First-principles data

- Zr56B25Ir14Si5 glass: DFT (r2SCAN) (remark: a learned potential made the glass; not converged) thermopower at 300 K -1.7 μV/K
- Pd80Si20 glass: DFT (r2SCAN) (remark: a learned potential made the glass; not converged) thermopower at 300 K 1.1 μV/K
- amorphous Ni70Si30: DFT (r2SCAN) (remark: a learned potential made the glass; not converged) thermopower at 300 K 5.2 μV/K
- amorphous Ni55N20Al14B11: DFT (r2SCAN) (remark: a learned potential made the glass; not converged) thermopower at 300 K 4.4 μV/K